First-principles data

* D019 Co3Mo (P63/mmc): PBEsol+DMFT linear specific heat coefficient γ 16.508 mJ/(mol K²)
* TaNbAsP (Imm2): PBEsol+DMFT linear specific heat coefficient γ 0.984 mJ/(mol K²)
* Na2AlNiO4 (P2/m), under 4 GPa pressure: PBEsol+DMFT (remark: not the ground state) linear specific heat coefficient γ 43.440 mJ/(mol K²)
* AgBiO2 (P2_1/m): r²SCAN+rVV10 lattice vibrational entropy at 50 K 21.2 J/(mol K), lattice vibrational entropy at 100 K 49.6 J/(mol K), lattice vibrational entropy at 200 K 93.2 J/(mol K), lattice vibrational entropy at 298 K 125.6 J/(mol K), lattice vibrational entropy at 600 K 189.6 J/(mol K), lattice vibrational entropy at 1000 K 239.2 J/(mol K)
* Y5SnGe2 (I4/mcm): r2SCAN energy above the convex hull 31 meV/atom, energy of cohesion 4.83 eV/atom, DOS at the Fermi level 0.65 per eV per atom, Sommerfeld parameter γ from the bare DOS at EF 12.32 mJ/(mol K²), mass density 5.56 g/cm³, formation energy with SOC -0.877 eV/atom
* CoNiBe2 (Fm-3m): r²SCAN, harmonic, at constant volume r2SCAN harmonic phonon heat capacity at 298 K 75.6 J/(mol K)
* Hf4RhPd (Cmmm): r2SCAN energy above the convex hull 0.0 meV/atom, energy of cohesion 6.41 eV/atom, DOS at the Fermi level 0.59 per eV per atom, Sommerfeld parameter γ from the bare DOS at EF 8.40 mJ/(mol K²), mass density 13.51 g/cm³, formation energy with SOC -0.581 eV/atom
* Ta2IrAl3 (P6_3/mmc): r2SCAN energy above the convex hull 0.0 meV/atom, energy of cohesion 6.29 eV/atom, DOS at the Fermi level 0.51 per eV per atom, Sommerfeld parameter γ from the bare DOS at EF 7.20 mJ/(mol K²), mass density 11.53 g/cm³, formation energy with SOC -0.655 eV/atom
* PtSi2 (Pnnm): r²SCAN, harmonic, at constant volume r2SCAN harmonic phonon heat capacity at 298 K 65.7 J/(mol K)
* CaMg2Sb2 (P-3m1), at 8 GPa: PBEsol lowest q = 0 optical phonon frequency ν_opt (minus sign if imaginary) 92.72 1/cm, directionally averaged linear coefficient of thermal expansion (CTE) at 300 K 8.011 ppm/°C, linear thermal expansivity normal to the c-axis at 300 K 6.731 ppm/°C, αc at 300 K 10.57 ppm/°C, overall Grueneisen parameter (T = 300 K) 1.104, Cp at 300 K 116.40 J/(mol K)
* CoTh4Se2S (P2/m): r²SCAN+rVV10 energy above the convex hull 9 meV/atom, energy of cohesion 6.33 eV/atom, DOS at the Fermi level 0.61 per eV per atom, Sommerfeld parameter γ from the bare DOS at EF 11.44 mJ/(mol K²), mass density 9.72 g/cm³, formation energy with SOC -1.469 eV/atom
* V2ReAl (P4_2/mmc): PBEsol+DMFT linear specific heat coefficient γ 5.760 mJ/(mol K²)